Calculated properties

DFT (r2SCAN) gives Al2Fe (Fddd, No. 70) a stiffness matrix element C44 of 50.8 GPa, a stiffness matrix element C55 of 76.0 GPa and a stiffness matrix element C66 of 71.2 GPa.
DFT (r2SCAN) predicts that C3OSc8Se3 (R-3m, No. 166) has a stiffness matrix element C11 of 228 GPa, a stiffness matrix element C12 of 65.3 GPa, a stiffness matrix element C13 of 62.8 GPa, a stiffness matrix element C33 of 202 GPa, a stiffness matrix element C44 of 86.4 GPa and a stiffness matrix element C14 of -16.7 GPa.
r²SCAN+rVV10 predicts that N2S2Sr5 (C2/m, No. 12) has a stiffness matrix element C44 of 35.3 GPa, a stiffness matrix element C55 of 36.3 GPa, a stiffness matrix element C66 of 31.6 GPa, a stiffness matrix element C15 of 0.9 GPa, a stiffness matrix element C25 of -5.9 GPa and a stiffness matrix element C35 of 13.1 GPa.
DFT (r2SCAN) predicts that As6HfSc5 (C2/m, No. 12) has a stiffness matrix element C11 of 183 GPa, a stiffness matrix element C12 of 49.2 GPa, a stiffness matrix element C13 of 62.5 GPa, a stiffness matrix element C22 of 184 GPa, a stiffness matrix element C23 of 62.9 GPa and a stiffness matrix element C33 of 170 GPa.
DFT (r2SCAN) predicts that Zr3Rh2 (P4/mmm) has a stiffness matrix element C11 of 215 GPa, a stiffness matrix element C12 of 130 GPa, a stiffness matrix element C13 of 112 GPa, a stiffness matrix element C33 of 192 GPa, a stiffness matrix element C44 of 44.8 GPa and a stiffness matrix element C66 of 43.1 GPa.
DFT (r2SCAN) gives CaAg4Si2 (Cmmm) a stiffness matrix element C44 of 48.0 GPa, a stiffness matrix element C55 of 29.5 GPa and a stiffness matrix element C66 of 43.5 GPa.
r²SCAN+rVV10 predicts that MnRuSe2 (P-4m2, No. 115) has a stiffness matrix element C11 of 91.6 GPa, a stiffness matrix element C12 of 41.7 GPa, a stiffness matrix element C13 of 16.9 GPa, a stiffness matrix element C33 of 38.2 GPa, a stiffness matrix element C44 of 15.6 GPa and a stiffness matrix element C66 of 61.9 GPa.
DFT (r2SCAN) predicts that SrRh4Si3 (P4/mmm) has a stiffness matrix element C11 of 224 GPa, a stiffness matrix element C12 of 110 GPa, a stiffness matrix element C13 of 55.3 GPa, a stiffness matrix element C33 of 115 GPa, a stiffness matrix element C44 of 56.8 GPa and a stiffness matrix element C66 of 125 GPa.
DFT (r2SCAN) predicts that Au6Ca2Y (C2/m, No. 12) (remark: elastically unstable) has a stiffness matrix element C44 of 0.5 GPa, a stiffness matrix element C55 of 33.9 GPa, a stiffness matrix element C66 of 6.7 GPa, a stiffness matrix element C15 of -11.0 GPa, a stiffness matrix element C25 of -7.4 GPa and a stiffness matrix element C35 of 1.5 GPa.
DFT (r2SCAN) gives OSe2Y2 (Pnma, No. 62) a stiffness matrix element C11 of 111 GPa, a stiffness matrix element C12 of 37.5 GPa, a stiffness matrix element C13 of 46.7 GPa, a stiffness matrix element C22 of 151 GPa, a stiffness matrix element C23 of 45.4 GPa and a stiffness matrix element C33 of 149 GPa.
DFT (r2SCAN) gives AlCa2O6Pt (P21/c, No. 14) a stiffness matrix element C46 of -7.5 GPa.
r²SCAN+U gives CaO12P3TiW (Cc, No. 9) a stiffness matrix element C46 of -10.2 GPa.